Cu3Sn with 6 of 30 Cu atoms replaced by Pd by DFT (r2SCAN) → volume change on forming from the elements -9.72 %, heat of formation -0.127 eV/atom, energy above competing phases 0.056 eV/atom
WScN3 [P21/m, monoclinic] by DFT-PBEsol → lowest optical phonon at the zone centre (negative if imaginary) 84.54 cm⁻¹, mean linear thermal expansion coefficient at 300 K 6.384 10⁻⁶/K, mean Grüneisen parameter at 300 K 0.717, heat capacity at constant pressure at 300 K 89.75 J/(mol K), entropy at 298.15 K 89.50 J/(mol K)
Co2Pt2NiAl5 [Amm2], +2.4% uniaxial strain along [010] by PBEsol+DMFT → electronic heat capacity coefficient γ 14.33 mJ/(mol K²)
SnMgCa [P4/nmm, tetragonal] by DFT (r2SCAN) → entropy at 298.15 K 107.07 J/(mol K)
YScMg2 [Fm-3m] by DFT (r2SCAN) → energy above hull 11 meV/atom, cohesive energy 2.96 eV/atom, states at Fermi level 0.94 per eV per atom, unenhanced Sommerfeld coefficient 8.84 mJ/(mol K²), density 2.98 g/cm³
antifluorite lithium sulfide (Li2S) by PET-OMAD-S (machine-learned potential) → lowest optical phonon at the zone centre (negative if imaginary) 331.2 cm⁻¹, mean linear thermal expansion coefficient at 300 K 25.72 10⁻⁶/K, mean Grüneisen parameter at 300 K 1.314, heat capacity at constant pressure at 300 K 64.53 J/(mol K), entropy at 298.15 K 60.06 J/(mol K) [experimental value: standard entropy 61 J/(mol K) (298 K)]
CrZr5 [P4/mmm, tetragonal] by DFT (r2SCAN) → energy above hull 105 meV/atom, cohesive energy 5.22 eV/atom, states at Fermi level 1.18 per eV per atom, unenhanced Sommerfeld coefficient 16.62 mJ/(mol K²), density 6.36 g/cm³
reidite (ZrSiO4) [I41/a] by PET-OMAD-S (machine-learned potential) → mean linear thermal expansion coefficient at 300 K 4.638 10⁻⁶/K, mean Grüneisen parameter at 300 K 1.135, heat capacity at constant pressure at 300 K 100.98 J/(mol K), entropy at 298.15 K 80.40 J/(mol K) [experimental value: ZrSiO4 (zircon, I41/amd): linear thermal expansion coefficient 4.2 10⁻⁶/K (293 to 1273 K), Grüneisen parameter 0.89 (from thermal expansion, bulk modulus and specific heat, from elastic constants), heat capacity 101 J/(mol K), standard entropy 84 J/(mol K) (298 K)]
Ni2In3 with 2 of 12 In atoms replaced by Al by DFT (r2SCAN) → volume change on forming from the elements -10.9 %, heat of formation -0.280 eV/atom, energy above competing phases 0.026 eV/atom
Bi2OS2 [P4/nmm, tetragonal] by r²SCAN+rVV10 → volume at 300 K 22.01 Å³/atom, density at 300 K 7.51 g/cm³, static bulk modulus 68 GPa, bulk modulus at 0 K 66 GPa, bulk modulus at 300 K 63 GPa, heat capacity at constant pressure at 300 K 117.5 J/(mol K)
Al5Ag5Sr2 [Pmmm, orthorhombic] by r²SCAN, harmonic, at constant volume → harmonic heat capacity at 298 K by r2SCAN 284 J/(mol K)
SnGa2ZnSr [Imm2, orthorhombic] by DFT (r2SCAN) → energy above hull 35 meV/atom, cohesive energy 2.85 eV/atom, states at Fermi level 0.18 per eV per atom, unenhanced Sommerfeld coefficient 2.15 mJ/(mol K²), density 6.02 g/cm³, formation energy with spin-orbit coupling -0.404 eV/atom
C12H12Ag2CoN8 [P-421c, tetragonal] by r²SCAN+rVV10 → isochoric heat capacity (50 K) 88 J/(mol K), isochoric heat capacity (100 K) 175 J/(mol K), isochoric heat capacity (200 K) 266 J/(mol K), isochoric heat capacity (298 K) 354 J/(mol K), isochoric heat capacity (600 K) 570 J/(mol K), isochoric heat capacity (1000 K) 704 J/(mol K)
WC-type NbN [P-6m2], at 2.5 GPa by DFT-PBEsol → lowest optical phonon at the zone centre (negative if imaginary) 532.8 cm⁻¹, mean linear thermal expansion coefficient at 300 K 4.003 10⁻⁶/K, thermal expansion coefficient across the c axis at 300 K 4.208 10⁻⁶/K, thermal expansion coefficient along the c axis at 300 K 3.593 10⁻⁶/K, mean Grüneisen parameter at 300 K 1.471, heat capacity at constant pressure at 300 K 36.38 J/(mol K) [experimental value: NbN (cubic, Fm-3m) at ambient pressure: linear thermal expansion coefficient 10.1 10⁻⁶/K (293 to 1273 K), heat capacity 45 J/(mol K); NbN (fcc, Fm-3m) at ambient pressure: linear thermal expansion coefficient 10.1 10⁻⁶/K; NbN (phase not stated) at ambient pressure: linear thermal expansion coefficient 10.1 10⁻⁶/K (293 to 543 K)]
RuZnMg2O6 [R3, rhombohedral] by DFT (r2SCAN) → vibrational entropy (50 K) 8 J/(mol K), vibrational entropy (100 K) 37 J/(mol K), vibrational entropy (200 K) 110 J/(mol K), vibrational entropy (298 K) 178 J/(mol K), vibrational entropy (600 K) 328 J/(mol K), vibrational entropy (1000 K) 450 J/(mol K)
RhBO3 [P6322] by r²SCAN, quasi-harmonic to first order, at constant pressure, with the electrons' part, if any → heat capacity at constant pressure at 300 K by r2SCAN 75.0 J/(mol K)
Pt7Sc [Fm-3m, cubic] by DFT (r2SCAN) → energy above hull 26 meV/atom, cohesive energy 6.03 eV/atom, states at Fermi level 1.06 per eV per atom, unenhanced Sommerfeld coefficient 20.00 mJ/(mol K²), density 18.83 g/cm³, formation energy with spin-orbit coupling -0.532 eV/atom
Tl4SiS4 [Cc, monoclinic] by r²SCAN+rVV10 → isochoric heat capacity (50 K) 112.5 J/(mol K), isochoric heat capacity (100 K) 156.6 J/(mol K), isochoric heat capacity (200 K) 193.5 J/(mol K), isochoric heat capacity (298 K) 207.9 J/(mol K), isochoric heat capacity (600 K) 219.6 J/(mol K), isochoric heat capacity (1000 K) 222.3 J/(mol K)
Hf2ZrGeO8 [I-42m] by r²SCAN, harmonic, at constant volume → harmonic heat capacity at 298 K by r2SCAN 220 J/(mol K)
AuLaGe3 [Cmcm, orthorhombic] by DFT (r2SCAN) → energy above hull 119 meV/atom, cohesive energy 4.27 eV/atom, states at Fermi level 0.37 per eV per atom, unenhanced Sommerfeld coefficient 4.40 mJ/(mol K²), density 8.60 g/cm³, formation energy with spin-orbit coupling -0.480 eV/atom
Mg2NiCr3S8 [R-3m] by DFT (r2SCAN) → vibrational entropy (50 K) 20 J/(mol K), vibrational entropy (100 K) 83 J/(mol K), vibrational entropy (200 K) 228 J/(mol K), vibrational entropy (298 K) 343 J/(mol K), vibrational entropy (600 K) 571 J/(mol K), vibrational entropy (1000 K) 745 J/(mol K)
PtRhLa4 [C2/c, monoclinic] by DFT (r2SCAN) → energy above hull 52 meV/atom, cohesive energy 5.19 eV/atom, states at Fermi level 1.01 per eV per atom, unenhanced Sommerfeld coefficient 14.28 mJ/(mol K²), density 7.45 g/cm³, formation energy with spin-orbit coupling -0.707 eV/atom
MoW2Nb [F-43m, cubic] by PBEsol+DMFT → electronic heat capacity coefficient γ 5.116 mJ/(mol K²)
Sc6MgTe8 [Fm-3m, cubic] by r²SCAN+rVV10 → energy above hull 65 meV/atom, cohesive energy 4.46 eV/atom, states at Fermi level 0.41 per eV per atom, unenhanced Sommerfeld coefficient 14.4 mJ/(mol K²), density 5.46 g/cm³, formation energy with spin-orbit coupling -1.306 eV/atom
GeO2 (germanium dioxide) [Pna21, orthorhombic] by DFT (r2SCAN) → lowest optical phonon at the zone centre (negative if imaginary) 83.50 cm⁻¹, mean linear thermal expansion coefficient at 300 K 7.136 10⁻⁶/K, mean Grüneisen parameter at 300 K 0.233, heat capacity at constant pressure at 300 K 52.50 J/(mol K), entropy at 298.15 K 58.83 J/(mol K) [experimental value: GeO2 (amorphous): Grüneisen parameter 0.2 (293 K); GeO2 (amorphous, glass): linear thermal expansion coefficient 7.63 10⁻⁶/K (298 to 573 K); GeO2 (crII, P42/mnm): standard entropy 39.71 J/(mol K) (298.15 K); GeO2 (phase not stated): heat capacity 52.1 J/(mol K) (298 K)]
Ru5Ga6 [Immm] by DFT (r2SCAN) → energy above hull 56 meV/atom, cohesive energy 4.71 eV/atom, states at Fermi level 0.64 per eV per atom, unenhanced Sommerfeld coefficient 16.5 mJ/(mol K²), density 9.70 g/cm³
GaZn2AgBa [Imm2, orthorhombic] by DFT (r2SCAN) → energy above hull 57 meV/atom, cohesive energy 2.41 eV/atom, states at Fermi level 0.39 per eV per atom, unenhanced Sommerfeld coefficient 4.55 mJ/(mol K²), density 6.55 g/cm³
La7Sb [Fm-3m, cubic] by DFT (r2SCAN) → energy above hull 83 meV/atom, cohesive energy 4.08 eV/atom, states at Fermi level 0.97 per eV per atom, unenhanced Sommerfeld coefficient 18.24 mJ/(mol K²), density 6.81 g/cm³, formation energy with spin-orbit coupling -0.322 eV/atom
Sn2BeMgP4 [I-4, tetragonal] by DFT (r2SCAN) → vibrational entropy (50 K) 18.4 J/(mol K), vibrational entropy (100 K) 59.2 J/(mol K), vibrational entropy (200 K) 138.4 J/(mol K), vibrational entropy (298 K) 201.6 J/(mol K), vibrational entropy (600 K) 329.6 J/(mol K), vibrational entropy (1000 K) 428.8 J/(mol K)
orthorhombic NbCaO3 by PBEsol+DMFT → electronic heat capacity coefficient γ 7.265 mJ/(mol K²)
La4SrAs5 [Immm, orthorhombic] by r²SCAN+rVV10 → energy above hull 61 meV/atom, cohesive energy 5.08 eV/atom, states at Fermi level 0.62 per eV per atom, unenhanced Sommerfeld coefficient 14.5 mJ/(mol K²), density 5.68 g/cm³
CuSc6Se2 [P-62m, hexagonal] by DFT (r2SCAN) → energy above hull 82 meV/atom, cohesive energy 4.48 eV/atom, states at Fermi level 0.95 per eV per atom, unenhanced Sommerfeld coefficient 20.07 mJ/(mol K²), density 4.56 g/cm³